Simulation summary

r2SCAN+SOC run on PdSe6Br2 (P-1) (remark: The undoped crystal's own electrons and holes change the coefficient by 10 μV/K or more up to 10¹⁹ per cm³ at 900 K, and the second set's often at heavier doping and lower temperature too. Those values hang on the gap, and on giving electrons and holes the same relaxation time. r2SCAN usually makes a gap too narrow. HSE06 gives these bands a gap of 1.60 eV) finished: Seebeck coefficient along the maximum-conductivity direction at zero doping and T = 600 K = -637 μV/K, Seebeck coefficient along the maximum-conductivity direction at zero doping and T = 900 K = -444 μV/K, zero-doping Seebeck coefficient at 600 K in the second most conductive principal direction = 241 μV/K, zero-doping Seebeck coefficient at 900 K in the second most conductive principal direction = 32 μV/K, thermopower S at 600 K (undoped, direction of third-highest electrical conductivity) = 565 μV/K, thermopower S at 900 K (undoped, direction of third-highest electrical conductivity) = 462 μV/K